Simulation summary

1. monoclinic silver tantalum vanadium oxide (Ag2TaVO6) in P21, monoclinic: a learned potential, harmonic, on a structure that the potential relaxed and DFT didn't upper-to-lower edge frequency ratio of the lowest phonon band gap (machine-learning potential, 1 if no gap) 1.03, vibrational zero-point energy calculated with a machine learning force field 60.0 meV per atom, vibrational entropy at 298 K by a learned potential 243 J/(mol K)
2. orthorhombic magnesium zinc sulfide (Mg3ZnS4) in Pmn21, orthorhombic: a learned potential, harmonic, on a structure that the potential relaxed and DFT didn't upper-to-lower edge frequency ratio of the lowest phonon band gap (machine-learning potential, 1 if no gap) 1.04, vibrational zero-point energy calculated with a machine learning force field 45.2 meV per atom, vibrational entropy at 298 K by a learned potential 208.0 J/(mol K)
3. NbNS in R-3m: PET-MAD, harmonic (on a structure that the potential relaxed and DFT didn't) upper-to-lower edge frequency ratio of the lowest phonon band gap (machine-learning potential, 1 if no gap) 1.11, vibrational zero-point energy calculated with a machine learning force field 60.6 meV per atom, vibrational entropy at 298 K by a learned potential 61.5 J/(mol K), constant-volume heat capacity C_V at 298 K (MLIP, harmonic approximation) 59.7 J/(mol K)
4. rhombohedral thorium dichloride (ThCl2) in R-3m, rhombohedral: PET-MAD, harmonic (on a structure that the potential relaxed and DFT didn't) upper-to-lower edge frequency ratio of the lowest phonon band gap (machine-learning potential, 1 if no gap) 1.7, vibrational zero-point energy calculated with a machine learning force field 27.9 meV per atom, vibrational entropy at 298 K by a learned potential 111.6 J/(mol K), constant-volume heat capacity C_V at 298 K (MLIP, harmonic approximation) 71.1 J/(mol K)
5. trigonal cesium potassium zinc selenide (Cs3KZnSe3) in P31c, trigonal: PET-MAD, harmonic (on a structure that the potential relaxed and DFT didn't) upper-to-lower edge frequency ratio of the lowest phonon band gap (machine-learning potential, 1 if no gap) 1.34, vibrational zero-point energy calculated with a machine learning force field 16.8 meV per atom, vibrational entropy at 298 K by a learned potential 407.2 J/(mol K), constant-volume heat capacity C_V at 298 K (MLIP, harmonic approximation) 195.2 J/(mol K)
6. Gd6PdGa3 in Immm: a learned potential, harmonic, on a structure that the potential relaxed and DFT didn't upper-to-lower edge frequency ratio of the lowest phonon band gap (machine-learning potential, 1 if no gap) 1.1, vibrational zero-point energy calculated with a machine learning force field 18.1 meV per atom, vibrational entropy at 298 K by a learned potential 461 J/(mol K)
7. orthorhombic silver antimonide (Ag3Sb) in Cmcm, orthorhombic: PET-MAD, harmonic (on a structure that the potential relaxed and DFT didn't) upper-to-lower edge frequency ratio of the lowest phonon band gap (machine-learning potential, 1 if no gap) 1, vibrational zero-point energy calculated with a machine learning force field 17.1 meV per atom, vibrational entropy at 298 K by a learned potential 189.6 J/(mol K), constant-volume heat capacity C_V at 298 K (MLIP, harmonic approximation) 98.0 J/(mol K); vs experiment: Ag3Sb (dyscrasite): heat capacity 100 J/(mol K); Ag3Sb (phase not stated): standard entropy 171.5 J/(mol K) (298 K)
8. rhombohedral rubidium cadmium phosphide (Rb4CdP2) in R-3m, rhombohedral, element: Rb: PET-OMAD, harmonic (on a structure that the potential relaxed and DFT didn't) upper-to-lower edge frequency ratio of the lowest phonon band gap (machine-learning potential, 1 if no gap) 1.21, vibrational zero-point energy calculated with a machine learning force field 18.6 meV per atom, vibrational entropy at 298 K by a learned potential 346.5 J/(mol K), constant-volume heat capacity C_V at 298 K (MLIP, harmonic approximation) 169.4 J/(mol K), average vibrational frequency of Rb from a machine-learning potential 62 1/cm, single-axis rms vibrational amplitude of rubidium at 298 K with a machine learning interatomic potential 0.192 Å
9. rhombohedral zirconium aluminum carbide (Zr3Al2C4) in R-3m, rhombohedral: PET-MAD, harmonic, on a structure that the potential relaxed and DFT didn't upper-to-lower edge frequency ratio of the lowest phonon band gap (machine-learning potential, 1 if no gap) 1.09, vibrational zero-point energy calculated with a machine learning force field 71.3 meV per atom, vibrational entropy at 298 K by a learned potential 150.3 J/(mol K)
10. hexagonal potassium niobium technetium telluride (K2Nb3Tc3Te6) in P-6, hexagonal: PET-MAD, harmonic, on a structure that the potential relaxed and DFT didn't upper-to-lower edge frequency ratio of the lowest phonon band gap (machine-learning potential, 1 if no gap) 1.1, vibrational zero-point energy calculated with a machine learning force field 23.8 meV per atom, vibrational entropy at 298 K by a learned potential 575 J/(mol K)
11. monoclinic molybdenum(VI) oxide (MoO3) in P21/m, monoclinic: a learned potential, harmonic, on a structure that the potential relaxed and DFT didn't upper-to-lower edge frequency ratio of the lowest phonon band gap (machine-learning potential, 1 if no gap) 1.01, vibrational zero-point energy calculated with a machine learning force field 76.2 meV per atom, vibrational entropy at 298 K by a learned potential 78.4 J/(mol K); vs experiment: MoO3 (orthorhombic, Pnma): standard entropy 78 J/(mol K) (298 K)
12. tetragonal silver indium gallium selenide (Ag2InGaSe4) in I-4, tetragonal, element: Ag: a learned potential, harmonic, on a structure that the potential relaxed and DFT didn't upper-to-lower edge frequency ratio of the lowest phonon band gap (machine-learning potential, 1 if no gap) 1.05, vibrational zero-point energy calculated with a machine learning force field 25.4 meV per atom, vibrational entropy at 298 K by a learned potential 332.8 J/(mol K), average vibrational frequency of Ag from a machine-learning potential 77 1/cm, single-axis rms vibrational amplitude of silver at 298 K with a machine learning interatomic potential 0.185 Å
13. cubic nickel oxide (Ni3O4) in Fd-3m, cubic: PET-OMat, harmonic (on a structure that the potential relaxed and DFT didn't) upper-to-lower edge frequency ratio of the lowest phonon band gap (machine-learning potential, 1 if no gap) 1, vibrational zero-point energy calculated with a machine learning force field 56.9 meV per atom, vibrational entropy at 298 K by a learned potential 146.3 J/(mol K), constant-volume heat capacity C_V at 298 K (MLIP, harmonic approximation) 142.8 J/(mol K)
14. Li2WO5H2 in P1: a learned potential, harmonic, on a structure that the potential relaxed and DFT didn't upper-to-lower edge frequency ratio of the lowest phonon band gap (machine-learning potential, 1 if no gap) 1.03, vibrational zero-point energy calculated with a machine learning force field 121.7 meV per atom, vibrational entropy at 298 K by a learned potential 183 J/(mol K)
15. trigonal rubidium beryllium fluoride (RbBe2F5) in P31m, trigonal: PET-MAD, harmonic (on a structure that the potential relaxed and DFT didn't) upper-to-lower edge frequency ratio of the lowest phonon band gap (machine-learning potential, 1 if no gap) 1.1, vibrational zero-point energy calculated with a machine learning force field 71.8 meV per atom, vibrational entropy at 298 K by a learned potential 180.0 J/(mol K), constant-volume heat capacity C_V at 298 K (MLIP, harmonic approximation) 145.6 J/(mol K)
16. tetragonal intermetallic ZrTi2Mo2 in I4/mmm, tetragonal: a learned potential, harmonic, on a structure that the potential relaxed and DFT didn't upper-to-lower edge frequency ratio of the lowest phonon band gap (machine-learning potential, 1 if no gap) 1, vibrational zero-point energy calculated with a machine learning force field 28.9 meV per atom, vibrational entropy at 298 K by a learned potential 176.5 J/(mol K)
17. triclinic strontium iridium oxide (Sr3Ir2O9) in P1, triclinic: PET-OMat, harmonic, on a structure that the potential relaxed and DFT didn't upper-to-lower edge frequency ratio of the lowest phonon band gap (machine-learning potential, 1 if no gap) 1.36, vibrational zero-point energy calculated with a machine learning force field 54.6 meV per atom, vibrational entropy at 298 K by a learned potential 351 J/(mol K)
18. BaPbBr3Cl in Pmc21: a learned potential, harmonic, on a structure that the potential relaxed and DFT didn't upper-to-lower edge frequency ratio of the lowest phonon band gap (machine-learning potential, 1 if no gap) 1, vibrational zero-point energy calculated with a machine learning force field 17.9 meV per atom, vibrational entropy at 298 K by a learned potential 285.6 J/(mol K)
19. tetragonal rubidium indium diselenide (RbInSe2) in I4/mcm, tetragonal: a learned potential, harmonic, on a structure that the potential relaxed and DFT didn't upper-to-lower edge frequency ratio of the lowest phonon band gap (machine-learning potential, 1 if no gap) 1.23, vibrational zero-point energy calculated with a machine learning force field 22.1 meV per atom, vibrational entropy at 298 K by a learned potential 171.6 J/(mol K)
20. monoclinic CsPH2 in P21/m, monoclinic: a learned potential, harmonic, on a structure that the potential relaxed and DFT didn't upper-to-lower edge frequency ratio of the lowest phonon band gap (machine-learning potential, 1 if no gap) 1.14, vibrational zero-point energy calculated with a machine learning force field 109.1 meV per atom, vibrational entropy at 298 K by a learned potential 129.2 J/(mol K)
21. Na2ZnTe2 in Ibam: PET-MAD, harmonic (on a structure that the potential relaxed and DFT didn't) upper-to-lower edge frequency ratio of the lowest phonon band gap (machine-learning potential, 1 if no gap) 1, vibrational zero-point energy calculated with a machine learning force field 20.4 meV per atom, vibrational entropy at 298 K by a learned potential 221.0 J/(mol K), constant-volume heat capacity C_V at 298 K (MLIP, harmonic approximation) 121.5 J/(mol K)
22. orthorhombic strontium mercury sulfide (SrHgS2) in Pnnm, orthorhombic, element: Sr: PET-MAD, harmonic (on a structure that the potential relaxed and DFT didn't) upper-to-lower edge frequency ratio of the lowest phonon band gap (machine-learning potential, 1 if no gap) 1.22, vibrational zero-point energy calculated with a machine learning force field 28.9 meV per atom, vibrational entropy at 298 K by a learned potential 159.2 J/(mol K), constant-volume heat capacity C_V at 298 K (MLIP, harmonic approximation) 93.6 J/(mol K), average vibrational frequency of Sr from a machine-learning potential 110 1/cm, single-axis rms vibrational amplitude of strontium at 298 K with a machine learning interatomic potential 0.127 Å
23. tetragonal titanium iridium tin arsenide (Ti2Ir2SnAs) in P-4m2, tetragonal, element: Sn: a learned potential, harmonic, on a structure that the potential relaxed and DFT didn't upper-to-lower edge frequency ratio of the lowest phonon band gap (machine-learning potential, 1 if no gap) 1, vibrational zero-point energy calculated with a machine learning force field 32.4 meV per atom, vibrational entropy at 298 K by a learned potential 193.8 J/(mol K), average vibrational frequency of Sn from a machine-learning potential 159 1/cm, single-axis rms vibrational amplitude of tin at 298 K with a machine learning interatomic potential 0.070 Å
24. rhombohedral scandium borate (ScBO3) in R-3c, rhombohedral: a learned potential, harmonic, on a structure that the potential relaxed and DFT didn't upper-to-lower edge frequency ratio of the lowest phonon band gap (machine-learning potential, 1 if no gap) 1.15, vibrational zero-point energy calculated with a machine learning force field 102.3 meV per atom, vibrational entropy at 298 K by a learned potential 64.0 J/(mol K)
25. tetragonal lithium fluoroborate (LiBF4) in I41/amd, tetragonal: a learned potential, harmonic, on a structure that the potential relaxed and DFT didn't upper-to-lower edge frequency ratio of the lowest phonon band gap (machine-learning potential, 1 if no gap) 1.19, vibrational zero-point energy calculated with a machine learning force field 80.3 meV per atom, vibrational entropy at 298 K by a learned potential 127.8 J/(mol K)
26. monoclinic cesium silver gallium fluoride (Cs2AgGaF6) in C2/m, monoclinic: a learned potential, harmonic, on a structure that the potential relaxed and DFT didn't upper-to-lower edge frequency ratio of the lowest phonon band gap (machine-learning potential, 1 if no gap) 1.04, vibrational zero-point energy calculated with a machine learning force field 38.6 meV per atom, vibrational entropy at 298 K by a learned potential 348 J/(mol K)
27. hexagonal sodium tantalum selenide (NaTaSe2) in P63/mmc, hexagonal, element: Ta: a learned potential, harmonic, on a structure that the potential relaxed and DFT didn't upper-to-lower edge frequency ratio of the lowest phonon band gap (machine-learning potential, 1 if no gap) 1, vibrational zero-point energy calculated with a machine learning force field 32.9 meV per atom, vibrational entropy at 298 K by a learned potential 126.0 J/(mol K), average vibrational frequency of Ta from a machine-learning potential 152 1/cm, single-axis rms vibrational amplitude of tantalum at 298 K with a machine learning interatomic potential 0.064 Å
28. rhombohedral RbNaB2F8 in R-3m, rhombohedral, element: Na: a learned potential, harmonic, on a structure that the potential relaxed and DFT didn't upper-to-lower edge frequency ratio of the lowest phonon band gap (machine-learning potential, 1 if no gap) 1.21, vibrational zero-point energy calculated with a machine learning force field 76.7 meV per atom, vibrational entropy at 298 K by a learned potential 299 J/(mol K), average vibrational frequency of Na from a machine-learning potential 161 1/cm
29. orthorhombic manganese nickel arsenide (MnNiAs) in Pnma, orthorhombic, element: Ni: PET-OMat, harmonic (on a structure that the potential relaxed and DFT didn't) upper-to-lower edge frequency ratio of the lowest phonon band gap (machine-learning potential, 1 if no gap) 1, vibrational zero-point energy calculated with a machine learning force field 32.9 meV per atom, vibrational entropy at 298 K by a learned potential 95.1 J/(mol K), constant-volume heat capacity C_V at 298 K (MLIP, harmonic approximation) 69.9 J/(mol K), average vibrational frequency of Ni from a machine-learning potential 184 1/cm, single-axis rms vibrational amplitude of nickel at 298 K with a machine learning interatomic potential 0.085 Å
30. hexagonal cesium strontium arsenide (CsSrAs) in P-62m, hexagonal, element: Sr: PET-OMAD, harmonic (on a structure that the potential relaxed and DFT didn't) upper-to-lower edge frequency ratio of the lowest phonon band gap (machine-learning potential, 1 if no gap) 1.12, vibrational zero-point energy calculated with a machine learning force field 15.2 meV per atom, vibrational entropy at 298 K by a learned potential 154.5 J/(mol K), constant-volume heat capacity C_V at 298 K (MLIP, harmonic approximation) 73.8 J/(mol K), average vibrational frequency of Sr from a machine-learning potential 88 1/cm
31. CuSe in Pa-3, element: Cu: PET-MAD, harmonic (on a structure that the potential relaxed and DFT didn't) upper-to-lower edge frequency ratio of the lowest phonon band gap (machine-learning potential, 1 if no gap) 1, vibrational zero-point energy calculated with a machine learning force field 25.4 meV per atom, vibrational entropy at 298 K by a learned potential 79.4 J/(mol K), constant-volume heat capacity C_V at 298 K (MLIP, harmonic approximation) 47.8 J/(mol K), average vibrational frequency of Cu from a machine-learning potential 125 1/cm, single-axis rms vibrational amplitude of copper at 298 K with a machine learning interatomic potential 0.150 Å; vs experiment: CuSe (α, P63/mmc): standard entropy 66.3 J/(mol K) (298.15 K, adiabatic shield calorimetry), heat capacity 50.3 J/(mol K) (298 K)
32. triclinic Ba3Hf3GeS10 in P-1, triclinic: a learned potential, harmonic, on a structure that the potential relaxed and DFT didn't upper-to-lower edge frequency ratio of the lowest phonon band gap (machine-learning potential, 1 if no gap) 1.03, vibrational zero-point energy calculated with a machine learning force field 32.0 meV per atom, vibrational entropy at 298 K by a learned potential 605 J/(mol K)